Calculated properties

compound & space group & theory & result \\
\hline
monoclinic Sn6TeSe2S3 & C2/m & r²SCAN+rVV10 & 11 component of the elastic stiffness tensor in Voigt notation 81.3 GPa; 12 component of the elastic stiffness tensor in Voigt notation 18.9 GPa; 13 component of the elastic stiffness tensor in Voigt notation 17.4 GPa; 22 component of the elastic stiffness tensor in Voigt notation 74.5 GPa; 23 component of the elastic stiffness tensor in Voigt notation 40.2 GPa; 33 component of the elastic stiffness tensor in Voigt notation 53.1 GPa \\
trigonal Sc3Pd4Al2 & P-3m1 & r²SCAN & 11 component of the elastic stiffness tensor in Voigt notation 178 GPa; 12 component of the elastic stiffness tensor in Voigt notation 104 GPa; 13 component of the elastic stiffness tensor in Voigt notation 71.8 GPa; 33 component of the elastic stiffness tensor in Voigt notation 206 GPa; 44 component of the elastic stiffness tensor in Voigt notation 29.4 GPa; 14 component of the elastic stiffness tensor in Voigt notation -8.6 GPa \\
cubic Nb6RuPd & Pm-3 & r²SCAN & 11 component of the elastic stiffness tensor in Voigt notation 389 GPa; 12 component of the elastic stiffness tensor in Voigt notation 118 GPa; 44 component of the elastic stiffness tensor in Voigt notation 62.8 GPa \\
tetragonal NiPtGe & P4/nmm & r²SCAN & 11 component of the elastic stiffness tensor in Voigt notation 258 GPa; 12 component of the elastic stiffness tensor in Voigt notation 169 GPa; 13 component of the elastic stiffness tensor in Voigt notation 162 GPa; 33 component of the elastic stiffness tensor in Voigt notation 345 GPa; 44 component of the elastic stiffness tensor in Voigt notation 26.9 GPa; 66 component of the elastic stiffness tensor in Voigt notation 67.2 GPa \\
P2TeS6 & R3 & r²SCAN+rVV10 & 15 component of the elastic stiffness tensor in Voigt notation -4.7 GPa \\
orthorhombic Nd2Cu2Cd & Cmmm & r²SCAN & 11 component of the elastic stiffness tensor in Voigt notation 82.5 GPa; 12 component of the elastic stiffness tensor in Voigt notation 57.9 GPa; 13 component of the elastic stiffness tensor in Voigt notation 59.4 GPa; 22 component of the elastic stiffness tensor in Voigt notation 90.0 GPa; 23 component of the elastic stiffness tensor in Voigt notation 42.7 GPa; 33 component of the elastic stiffness tensor in Voigt notation 71.4 GPa \\
monoclinic NbVIr2Ge2 & Pm & r²SCAN & 11 component of the elastic stiffness tensor in Voigt notation 319 GPa; 12 component of the elastic stiffness tensor in Voigt notation 127 GPa; 13 component of the elastic stiffness tensor in Voigt notation 165 GPa; 22 component of the elastic stiffness tensor in Voigt notation 321 GPa; 23 component of the elastic stiffness tensor in Voigt notation 164 GPa; 33 component of the elastic stiffness tensor in Voigt notation 282 GPa \\
La2RuZn2 & C2/m & r²SCAN & 44 component of the elastic stiffness tensor in Voigt notation 18.0 GPa; 55 component of the elastic stiffness tensor in Voigt notation 22.7 GPa; 66 component of the elastic stiffness tensor in Voigt notation 7.8 GPa; 15 component of the elastic stiffness tensor in Voigt notation 3.1 GPa; 25 component of the elastic stiffness tensor in Voigt notation 2.7 GPa; 35 component of the elastic stiffness tensor in Voigt notation 10.2 GPa \\
triclinic Bi4(P2Se6)3 & P-1 & r²SCAN+rVV10 & 45 component of the elastic stiffness tensor in Voigt notation -1.3 GPa; 46 component of the elastic stiffness tensor in Voigt notation -0.3 GPa; 56 component of the elastic stiffness tensor in Voigt notation 1.8 GPa \\
cubic Cu7Ge & Fm-3m & r²SCAN & 11 component of the elastic stiffness tensor in Voigt notation 183 GPa; 12 component of the elastic stiffness tensor in Voigt notation 140 GPa; 44 component of the elastic stiffness tensor in Voigt notation 81.0 GPa \\
monoclinic SrFe2Ge2 & C2/m & r²SCAN & 46 component of the elastic stiffness tensor in Voigt notation 4.9 GPa \\
orthorhombic Mg2Co & Fddd & r²SCAN & 11 component of the elastic stiffness tensor in Voigt notation 119 GPa; 12 component of the elastic stiffness tensor in Voigt notation 52.5 GPa; 13 component of the elastic stiffness tensor in Voigt notation 28.2 GPa; 22 component of the elastic stiffness tensor in Voigt notation 126 GPa; 23 component of the elastic stiffness tensor in Voigt notation 33.2 GPa; 33 component of the elastic stiffness tensor in Voigt notation 137 GPa \\
monoclinic CsFeP2O7 (cesium iron pyrophosphate) & P2_1/c & r²SCAN+U & 11 component of the elastic stiffness tensor in Voigt notation 97.9 GPa; 12 component of the elastic stiffness tensor in Voigt notation 35.9 GPa; 13 component of the elastic stiffness tensor in Voigt notation 39.3 GPa; 22 component of the elastic stiffness tensor in Voigt notation 115 GPa; 23 component of the elastic stiffness tensor in Voigt notation 35.6 GPa; 33 component of the elastic stiffness tensor in Voigt notation 128 GPa \\
tetragonal VPd9In2 & P4/mmm & r²SCAN & 11 component of the elastic stiffness tensor in Voigt notation 212 GPa; 12 component of the elastic stiffness tensor in Voigt notation 152 GPa; 13 component of the elastic stiffness tensor in Voigt notation 140 GPa; 33 component of the elastic stiffness tensor in Voigt notation 200 GPa; 44 component of the elastic stiffness tensor in Voigt notation 81.0 GPa; 66 component of the elastic stiffness tensor in Voigt notation 89.5 GPa \\
tetragonal LaAu4In2 & I4/mmm & r²SCAN & 11 component of the elastic stiffness tensor in Voigt notation 174 GPa; 12 component of the elastic stiffness tensor in Voigt notation 77.4 GPa; 13 component of the elastic stiffness tensor in Voigt notation 67.2 GPa; 33 component of the elastic stiffness tensor in Voigt notation 155 GPa; 44 component of the elastic stiffness tensor in Voigt notation 20.3 GPa; 66 component of the elastic stiffness tensor in Voigt notation 21.6 GPa \\
orthorhombic BiFeO4 & Cmmm & r²SCAN+U & 11 component of the elastic stiffness tensor in Voigt notation 403 GPa; 12 component of the elastic stiffness tensor in Voigt notation 17.7 GPa; 13 component of the elastic stiffness tensor in Voigt notation 110 GPa; 22 component of the elastic stiffness tensor in Voigt notation 302 GPa; 23 component of the elastic stiffness tensor in Voigt notation 154 GPa; 33 component of the elastic stiffness tensor in Voigt notation 355 GPa \\
CaYIrPd & F-43m & r²SCAN & 11 component of the elastic stiffness tensor in Voigt notation 139 GPa; 12 component of the elastic stiffness tensor in Voigt notation 77.8 GPa; 44 component of the elastic stiffness tensor in Voigt notation 40.1 GPa \\
hexagonal Mg6AgIn & P-6m2 & r²SCAN & 11 component of the elastic stiffness tensor in Voigt notation 78.6 GPa; 12 component of the elastic stiffness tensor in Voigt notation 30.6 GPa; 13 component of the elastic stiffness tensor in Voigt notation 34.1 GPa; 33 component of the elastic stiffness tensor in Voigt notation 82.2 GPa; 44 component of the elastic stiffness tensor in Voigt notation 28.7 GPa \\
rhombohedral Bi4F15 & R-3c & r²SCAN & 11 component of the elastic stiffness tensor in Voigt notation 72.8 GPa; 12 component of the elastic stiffness tensor in Voigt notation 36.4 GPa; 13 component of the elastic stiffness tensor in Voigt notation 41.7 GPa; 33 component of the elastic stiffness tensor in Voigt notation 108 GPa; 44 component of the elastic stiffness tensor in Voigt notation 38.5 GPa; 14 component of the elastic stiffness tensor in Voigt notation 14.0 GPa \\
tetragonal MgRh4Sn3 & I4/mmm & r²SCAN & 11 component of the elastic stiffness tensor in Voigt notation 223 GPa; 12 component of the elastic stiffness tensor in Voigt notation 120 GPa; 13 component of the elastic stiffness tensor in Voigt notation 139 GPa; 33 component of the elastic stiffness tensor in Voigt notation 193 GPa; 44 component of the elastic stiffness tensor in Voigt notation 55.6 GPa; 66 component of the elastic stiffness tensor in Voigt notation 82.2 GPa \\
triclinic Ag3AuIn3O8 & P-1 & r²SCAN & 45 component of the elastic stiffness tensor in Voigt notation 0.4 GPa; 46 component of the elastic stiffness tensor in Voigt notation -0.2 GPa; 56 component of the elastic stiffness tensor in Voigt notation 0.0 GPa \\
monoclinic C12H6N2O2S2 & P2_1/c & r²SCAN+rVV10 & 11 component of the elastic stiffness tensor in Voigt notation 23.3 GPa; 12 component of the elastic stiffness tensor in Voigt notation 9.1 GPa; 13 component of the elastic stiffness tensor in Voigt notation 18.7 GPa; 22 component of the elastic stiffness tensor in Voigt notation 20.7 GPa; 23 component of the elastic stiffness tensor in Voigt notation 13.4 GPa; 33 component of the elastic stiffness tensor in Voigt notation 47.7 GPa \\
monoclinic SiS2 (silicon disulfide) & P2_1/c & r²SCAN+rVV10 & 46 component of the elastic stiffness tensor in Voigt notation -4.3 GPa \\
monoclinic CsZn4(BO3)3 & P2/c & r²SCAN & 44 component of the elastic stiffness tensor in Voigt notation 36.9 GPa; 55 component of the elastic stiffness tensor in Voigt notation 32.4 GPa; 66 component of the elastic stiffness tensor in Voigt notation 24.4 GPa; 15 component of the elastic stiffness tensor in Voigt notation 22.3 GPa; 25 component of the elastic stiffness tensor in Voigt notation 8.0 GPa; 35 component of the elastic stiffness tensor in Voigt notation 26.6 GPa \\